At the r2SCAN meta-GGA level, Hf2Fe2Ge2C [C2/m] shows a Hf-5d N(EF) per eV per Hf atom of 0.36, a Fe-3d N(EF) per eV per Fe atom of 0.40, a Ge-4s N(EF) per eV per Ge atom of 0.008, a Ge-4p N(EF) per eV per Ge atom of 0.090 and a C-2p N(EF) per eV per C atom of 0.072.
At the r2SCAN meta-GGA level, intermetallic PdPt14Cu [Amm2] shows a Pd-4d N(EF) per eV per Pd atom of 1.38, a Pt-5d N(EF) per eV per Pt atom of 1.54 and a Cu-3d N(EF) per eV per Cu atom of 0.33.
At the r2SCAN meta-GGA level, intermetallic Ag6InAl [P4/mmm] shows an Ag-4d N(EF) per eV per Ag atom of 0.047, an In-5s N(EF) per eV per In atom of 0.089, an In-5p N(EF) per eV per In atom of 0.54 and an Al-3p N(EF) per eV per Al atom of 0.55.
According to r2SCAN meta-GGA, Ca8InN4 [I4/m] has a Ca-3d N(EF) per eV per Ca atom of 0.14, an In-5s N(EF) per eV per In atom of 0.024, an In-5p N(EF) per eV per In atom of 1.10 and a N-2p N(EF) per eV per N atom of 0.055.
According to r2SCAN meta-GGA, La2RhIrAs2O2 [P-4m2] has an O-2p N(EF) per eV per O atom of 0.033.
According to r2SCAN meta-GGA, intermetallic Mg6AgZn5 [Cmmm] has an Ag-4d N(EF) per eV per Ag atom of 0.027 and a Zn-3d N(EF) per eV per Zn atom of 0.004.
At the r2SCAN meta-GGA level, the barium manganese copper arsenide BaMnCuAs2 [I-4m2] shows a Ba-5d N(EF) per eV per Ba atom of 0.16, a Mn-3d N(EF) per eV per Mn atom of 0.16, a Cu-3d N(EF) per eV per Cu atom of 0.12, an As-4s N(EF) per eV per As atom of 0.010 and an As-4p N(EF) per eV per As atom of 0.36.
According to r2SCAN meta-GGA, intermetallic Ir4ZnAl3 [R-3m] has an Ir-5d N(EF) per eV per Ir atom of 0.16, a Zn-3d N(EF) per eV per Zn atom of 0.012 and an Al-3p N(EF) per eV per Al atom of 0.074.